Task: estimate the r²SCAN with HSE06 band edges result for P on Si's site in Ag10Si4O13 (space group P-1) (site 2i at 0.07 0.97 0.25, in equilibrium with the phases into which the crystal would decompose).
Answer: defect formation enthalpy with the Fermi energy at midgap 0.29 eV

Q: What does r²SCAN with HSE06 band edges give for a B_Sn center in antifluorite SnMg2 (at the chemical potential limit most favorable to the defect)?
A: The defect formation enthalpy with the Fermi energy at midgap is 1.67 eV.

Task: estimate the r²SCAN with HSE06 band edges result for Al on Cd's site in AgCd2AlS4 (space group I-42m) (in the growth that favours it most).
Answer: defect formation enthalpy with the Fermi energy at midgap 0.10 eV

Task: estimate the r²SCAN+rVV10 with HSE06 band edges result for Se on Te's site in Ge4Te3Se (space group R3m) (in the growth that favours it most).
Answer: defect formation enthalpy with the Fermi energy at midgap 0.21 eV

Q: What does r²SCAN with HSE06 band edges give for a Fe_Mg center in orthorhombic InMg2PN4 (space group Pmn2_1) (μi fixed by the host's decomposition phases)?
A: The defect formation enthalpy with the Fermi energy at midgap is -0.10 eV.

Q: What does r²SCAN with HSE06 band edges give for a C_O center in tetragonal copper mercury oxide (Cu2HgO4) (space group I4_1/a) (μi fixed by the host's decomposition phases) (remark: further charges may be stable)?
A: The defect formation enthalpy with the Fermi energy at midgap is 7.31 eV.

Task: estimate the r²SCAN with HSE06 band edges result for a H_i center in kesterite ZnAg2GeSe4 (at the chemical potential limit most favorable to the defect).
Answer: defect formation enthalpy with the Fermi energy at midgap 1.36 eV

Q: What does r²SCAN with HSE06 band edges give for N on O's site in Zn2Ti3O8 (space group P4332) (site 8c at 0.39 0.39 0.39, in the growth that favours it most) (remark: further charges may be stable)?
A: The defect formation enthalpy with the Fermi energy at midgap is 2.19 eV.